Calculated properties

ilmenite-type CaPbO3 (R-3) by r2SCAN+rVV10 → unit cell volume (hexagonal axes) 428.9 Å³, number of formula units Z 6, volume per atom 14.30 Å³
Al₂InGa₂Sb₅ (No. 5) by SevenNet-l3i5 (machine-learned potential) → volume of the unit cell 623.3 Å³, number of formula units Z 2
ZrTi₃N₄H₄ (No. 107) by PBEsol → cell volume V 236.1 Å³, number of formula units Z 2
rock-salt YS by SOGGA11 → cell volume (Z = 4) 167.1 Å³
Cs3AuC4N4 (R3c) by r2SCAN0 → unit cell volume (hexagonal axes) 1822 Å³, number of formula units Z 6
KBaBO₃ (No. 12) by r2SCAN+rVV10 → cell volume V (24 atoms) 364.1 Å³
Sn2SSe (R-3m) by MACE-MPA-0 (machine-learned potential) → conventional cell volume (hexagonal axes, 12 atoms) 317.3 Å³, volume per atom 26.44 Å³
K₂LiBiCl₆ (No. 123) by LDA → volume of the conventional unit cell 280.1 Å³, number of formula units Z 1, volume per atom 28.01 Å³
Fe₂Pt₅Al (No. 55) by r2SCAN → volume of the unit cell 230.9 Å³, number of formula units Z 2
Sc₄CS₃ (No. 139) by PET-OMAD-S (machine-learned potential) → cell volume 256.1 Å³, number of formula units Z 2
α-Na₂IrO₃ by MACE-MPA-0 (machine-learned potential) → unit-cell volume (24 atoms) 284.3 Å³
Rb₄Cu₇Se₇ (No. 20) by r2SCAN+rVV10 → unit cell volume (Z = 4) 2192 Å³, volume per atom 30.44 Å³
Mn₃Fe₂Ge₂Si (No. 63) by r2SCAN → cell volume (Z = 4) 420.5 Å³
CMo2 (P-3m1) by PBEsol → unit-cell volume 36.79 Å³, number of atoms in the cell 3
AuCu3-type YTl₃ (No. 221) by PET-MAD-S 1.6 (machine-learned potential) → unit cell volume (4 atoms) 106.1 Å³, volume per atom 26.52 Å³
Zr2CoIrBi2 (P-4m2) by r2SCAN+rVV10 → unit cell volume 125.2 Å³, number of atoms in the cell 6, volume per atom 20.86 Å³
Ni₂Cu₂Ge (No. 164) by PBEsol → unit cell volume (Z = 1) 63.24 Å³
CoNi₃Ag₂Al₆ (No. 107) by HISS → unit cell volume 313.8 Å³, number of atoms in the cell 24
FrCdICl₂ (No. 123) by LDA+SOC → volume of the unit cell (Z = 1) 155.9 Å³, volume per atom 31.19 Å³
Ba₃Sc₂Cr₂As₂O₅ (No. 139) by SevenNet-l3i5 (machine-learned potential) (remark: doubtful: it relaxed to a cell whose proportions differ from the given one's by over 8%) → unit cell volume (Z = 2) 571.9 Å³
Mo₄N₂H (No. 160) by PBEsol → conventional cell volume (hexagonal axes) 215.5 Å³, number of atoms in the cell 21
PbCdS2O6 (Pm) by MACE-MPA-0 (machine-learned potential) → volume of the conventional unit cell 147.8 Å³, number of formula units Z 1, volume per atom 14.78 Å³
C₂₆H₃₄N₄ (No. 2) by rVV10 → cell volume 507.1 Å³, number of atoms in the cell 64, volume per atom 7.923 Å³
TaP (No. 109) by PET-OMAD-S (machine-learned potential) → unit cell volume (8 atoms) 123.6 Å³
Mo (Fm-3m) by EAM (force field) → unit cell volume 69.90 Å³, number of atoms in the cell 4
ScAsS (P4/nmm) by r2SCAN → cell volume V 109.1 Å³, number of formula units Z 2
SrMgTiO₄ (No. 62) by r2SCAN → unit cell volume (Z = 4) 341.9 Å³, volume per atom 12.21 Å³
HfTi2O6 (C222) by PET-MAD-S 1.6 (machine-learned potential) → unit cell volume 382.4 Å³, number of formula units Z 2
ScZnInO₄ (No. 160) by PBEsol → unit cell volume (hexagonal axes, 21 atoms) 263.3 Å³
YPt₂Au (No. 139) by r2SCAN → cell volume (8 atoms) 144.7 Å³
NiRhTe (P4/nmm) by r2SCAN+rVV10 → conventional cell volume 93.96 Å³, number of atoms in the cell 6
Li₂SO₄·H₂O (No. 4) by PBEsol → unit cell volume (Z = 2) 206.6 Å³, volume per atom 10.33 Å³